When Hg5SSeTe3 [Cm] is calculated with vdW-DF-cx, the cell volume (20 atoms) is 617.9 Å³.

When B$_{2}$HfNi$_{2}$ [Fmmm] is calculated with r2SCAN, the cell volume V is 201.9 Å³ and the number of atoms in the cell is 20.

When AsNiTa$_{2}$ [P2$_{1}$/m] is calculated with r2SCAN, the conventional cell volume (Z = 2) is 121.3 Å³.

When GaZr$_{2}$ [I4/mcm] is calculated with HISS, the volume of the unit cell is 244.4 Å³ and the number of atoms in the cell is 12.

We ran r2SCAN on Ce$_{5}$Tl$_{3}$ [I4/mcm] and found that its cell volume is 1001 Å³ and its number of atoms in the cell is 32.

When LiOH·2H2O [Pm] is calculated with PBE, the conventional cell volume (9 atoms) is 76.59 Å³.

When Ba$_{2}$FLuO$_{3}$ [P4/nmm] is calculated with HSE06, the unit cell volume is 253.3 Å³ and the number of atoms in the cell is 14.

When BaLa$_{2}$O$_{4}$ [Fd$\bar{3}$m] is calculated with r2SCAN+D3(BJ)-ATM, the cell volume V (56 atoms) is 1147 Å³ and the volume per atom is 20.49 Å³.

We ran r2SCAN on Al$_{6}$CuNiRu$_{2}$ [Amm2] and found that its unit cell volume is 266.3 Å³ and its number of formula units Z is 2.

When GaLiMg$_{2}$ [Fm$\bar{3}$m] is calculated with revTPSS, the unit-cell volume is 287.3 Å³ and the number of atoms in the cell is 16.

When AuGe$_{4}$P$_{2}$ [C2/m] is calculated with HSE06, the volume of the conventional unit cell (14 atoms) is 277.7 Å³.

We ran r2SCAN+U on K3CoF6 [Fm-3m] and found that its conventional cell volume (Z = 4) is 629.2 Å³.

We ran r2SCAN-L on PdCo3GeSi3 [R3] and found that its cell volume (hexagonal axes, Z = 3) is 286.9 Å³ and its volume per atom is 11.95 Å³.

We ran PBEsol on InO$_{2}$Y [P6$_{3}$/mmc] and found that its unit-cell volume is 132.3 Å³ and its number of formula units Z is 2.

When Hf$_{5}$InN$_{4}$ [Pm] is calculated with r2SCAN+D3(BJ), the unit-cell volume is 139.9 Å³, the number of formula units Z is 1 and the volume per atom is 13.99 Å³.

When FeIrMn$_{2}$ [Fm$\bar{3}$m] is calculated with SevenNet-0 (machine-learned potential), the conventional cell volume is 207.5 Å³ and the number of formula units Z is 4.